First-principles data

Compound & Space group & Case & Method & Surface IP [eV] \\
\hline
(100)-oriented CdGe2O5 surface & P-1 & film thickness 9.7 Å & DFT (PBEsol) & 6.98 \\